Calculated properties

DFT (r2SCAN) predicts that Al2 Se1 Si1 [I-42d, tetragonal] has a heat capacity at 50 K and constant volume of 19.2 J/(mol K), a heat capacity at 100 K and constant volume of 45.6 J/(mol K), a heat capacity at 200 K and constant volume of 75.2 J/(mol K), a heat capacity at 298 K and constant volume of 86.8 J/(mol K), a heat capacity at 600 K and constant volume of 96.0 J/(mol K) and a heat capacity at 1000 K and constant volume of 98.4 J/(mol K).
DFT (r2SCAN) gives La3Si2O [C2/c] a distance to the convex hull of 84 meV/atom, an E_coh of 5.50 eV/atom, a total DOS at the Fermi energy of 0.55 per eV per atom, a band value of the electronic specific heat coefficient of 7.74 mJ/(mol K²) and a crystallographic density Dx of 5.35 g/cm^3.
DFT (r2SCAN) predicts that PrAl3(BO3)4 [C2/c] has a heat capacity at 50 K and constant volume of 22 J/(mol K), a heat capacity at 100 K and constant volume of 82 J/(mol K), a heat capacity at 200 K and constant volume of 208 J/(mol K), a heat capacity at 298 K and constant volume of 292 J/(mol K), a heat capacity at 600 K and constant volume of 414 J/(mol K) and a heat capacity at 1000 K and constant volume of 462 J/(mol K).
r2SCAN+rVV10 predicts that Au2 Ba1 Ge1 S4 [I222, orthorhombic] has a heat capacity at 50 K and constant volume of 76.0 J/(mol K), a heat capacity at 100 K and constant volume of 121.6 J/(mol K), a heat capacity at 200 K and constant volume of 167.2 J/(mol K), a heat capacity at 298 K and constant volume of 183.2 J/(mol K), a heat capacity at 600 K and constant volume of 195.2 J/(mol K) and a heat capacity at 1000 K and constant volume of 197.6 J/(mol K).
PBEsol+DMFT gives As1 Si1 Te2 Ti2 [P-4m2, tetragonal] a γ of 6.300 mJ/(mol K²).
DFT (r2SCAN) gives Cu2Zn3Ga [C2/m] a distance to the convex hull of 45 meV/atom, an E_coh of 2.57 eV/atom, a total DOS at the Fermi energy of 0.19 per eV per atom, a band value of the electronic specific heat coefficient of 2.70 mJ/(mol K²) and a crystallographic density Dx of 7.98 g/cm^3.
r2SCAN+rVV10 gives Ge1 La4 Sb1 Te2 [P2/m, monoclinic] a distance to the convex hull of 5 meV/atom, an E_coh of 5.22 eV/atom, a total DOS at the Fermi energy of 0.29 per eV per atom, a band value of the electronic specific heat coefficient of 5.52 mJ/(mol K²), a crystallographic density Dx of 6.24 g/cm^3 and a formation energy with SOC of -1.621 eV/atom.
r2SCAN+rVV10 predicts that Ce1 K1 Np1 S4 [Imma, orthorhombic] has a distance to the convex hull of 107 meV/atom, an E_coh of 5.15 eV/atom, a total DOS at the Fermi energy of 0.86 per eV per atom, a band value of the electronic specific heat coefficient of 14.14 mJ/(mol K²), a crystallographic density Dx of 4.23 g/cm^3 and a formation energy with SOC of -1.933 eV/atom.
DFT (r2SCAN) gives Ag2 Ba1 Ca2 In2 [R-3m, rhombohedral] a distance to the convex hull of 78 meV/atom, an E_coh of 2.78 eV/atom, a total DOS at the Fermi energy of 0.93 per eV per atom, a band value of the electronic specific heat coefficient of 15.26 mJ/(mol K²) and a crystallographic density Dx of 5.03 g/cm^3.
PBEsol+DMFT gives B1 Hf1 Ru3 [Pm-3m, cubic] a γ of 5.720 mJ/(mol K²).
PBEsol+DMFT gives vanadium(IV) telluride (VTe2) [P-3m1, trigonal] (applied [1-100]–[0001] shear of +3.6%) a γ of 21.474 mJ/(mol K²).
DFT (r2SCAN) gives P2 S6 Zr1 [P42/m, tetragonal] a heat capacity at 50 K and constant volume of 45.9 J/(mol K), a heat capacity at 100 K and constant volume of 101.7 J/(mol K), a heat capacity at 200 K and constant volume of 162.0 J/(mol K), a heat capacity at 298 K and constant volume of 189.0 J/(mol K), a heat capacity at 600 K and constant volume of 214.2 J/(mol K) and a heat capacity at 1000 K and constant volume of 220.5 J/(mol K).
DFT (r2SCAN) gives LiDyO2 [Pnma] a vib. entropy (50 K) of 5.2 J/(mol K), a vib. entropy (100 K) of 19.2 J/(mol K), a vib. entropy (200 K) of 51.2 J/(mol K), a vib. entropy (298 K) of 79.2 J/(mol K), a vib. entropy (600 K) of 140.4 J/(mol K) and a vib. entropy (1000 K) of 189.2 J/(mol K).
PET-MAD, harmonic, on a structure that the potential relaxed and DFT didn't predicts that Mo3 N4 P1 [R3m, rhombohedral] has an upper-to-lower edge frequency ratio of the lowest phonon band gap (machine-learning potential, 1 if no gap) of 1.12, a vibrational zero-point energy calculated with a machine learning force field of 77.4 meV/atom and a vibrational contribution to the entropy at T = 298 K (ML potential) of 122.4 J/(mol K).
DFT (r2SCAN) gives Ag1 Zn5 [Amm2, orthorhombic] a distance to the convex hull of 8 meV/atom, an E_coh of 1.73 eV/atom, a total DOS at the Fermi energy of 0.20 per eV per atom, a band value of the electronic specific heat coefficient of 2.88 mJ/(mol K²) and a crystallographic density Dx of 8.25 g/cm^3.
DFT (r2SCAN) predicts that Co8 Mo1 Zr3 [R3m, rhombohedral] has a distance to the convex hull of 75 meV/atom, an E_coh of 5.17 eV/atom, a total DOS at the Fermi energy of 0.87 per eV per atom, a band value of the electronic specific heat coefficient of 24.7 mJ/(mol K²) and a crystallographic density Dx of 8.54 g/cm^3.
DFT (r2SCAN) gives As3 Co2 Mn3 Rh1 [Amm2, orthorhombic] a distance to the convex hull of 32 meV/atom, an E_coh of 4.05 eV/atom, a total DOS at the Fermi energy of 0.36 per eV per atom, a band value of the electronic specific heat coefficient of 7.74 mJ/(mol K²) and a crystallographic density Dx of 8.14 g/cm^3.
PBEsol+DMFT predicts that Cd1 Ge1 Mg1 Rh2 [Cm, monoclinic] has a γ of 5.495 mJ/(mol K²).
r2SCAN+U gives F6 Fe4 O1 [P42/nmc, tetragonal] a heat capacity at 50 K and constant volume of 40 J/(mol K), a heat capacity at 100 K and constant volume of 117 J/(mol K), a heat capacity at 200 K and constant volume of 204 J/(mol K), a heat capacity at 298 K and constant volume of 236 J/(mol K), a heat capacity at 600 K and constant volume of 264 J/(mol K) and a heat capacity at 1000 K and constant volume of 271 J/(mol K).
DFT (r2SCAN) predicts that Sb1 Sn1 Ti1 [Fddd, orthorhombic] has a distance to the convex hull of 49 meV/atom, an E_coh of 3.83 eV/atom, a total DOS at the Fermi energy of 0.52 per eV per atom, a band value of the electronic specific heat coefficient of 3.66 mJ/(mol K²), a crystallographic density Dx of 7.31 g/cm^3 and a formation energy with SOC of -0.327 eV/atom.
DFT (r2SCAN) gives Ag1 Pd12 Pt3 [P4/mmm, tetragonal] a distance to the convex hull of 13 meV/atom, an E_coh of 4.34 eV/atom, a total DOS at the Fermi energy of 1.31 per eV per atom, a band value of the electronic specific heat coefficient of 49.4 mJ/(mol K²), a crystallographic density Dx of 13.51 g/cm^3 and a formation energy with SOC of -0.023 eV/atom.
DFT (r2SCAN) predicts that Cr1 Nd1 O1 Se2 [C2/m, monoclinic] has a distance to the convex hull of 0.0 meV/atom, a total DOS at the Fermi energy of 0.06 per eV per atom, a band value of the electronic specific heat coefficient of 0.75 mJ/(mol K²), a crystallographic density Dx of 6.62 g/cm^3 and a net magnetic moment excluding 4f moments of 0.00 μB per formula unit.
DFT (r2SCAN) gives Ag1 Pt1 Sc1 Y1 [P4mm, tetragonal] a distance to the convex hull of 56 meV/atom, an E_coh of 4.97 eV/atom, a total DOS at the Fermi energy of 0.76 per eV per atom, a band value of the electronic specific heat coefficient of 7.12 mJ/(mol K²), a crystallographic density Dx of 8.81 g/cm^3 and a formation energy with SOC of -0.789 eV/atom.
DFT (r2SCAN) predicts that CrMnNi4Sn2 [R-3m] has a distance to the convex hull of 47 meV/atom, an E_coh of 4.14 eV/atom, a total DOS at the Fermi energy of 0.56 per eV per atom, a band value of the electronic specific heat coefficient of 10.56 mJ/(mol K²), a crystallographic density Dx of 8.80 g/cm^3 and a formation energy with SOC of -0.159 eV/atom.